Simulation summary

compound & functional & density [g/cm^3] & average bond length [angstrom] \\
\hline
amorphous Sb$_{19}$Se$_{81}$ & r²SCAN+rVV10 & 4.686 & 2.512 \\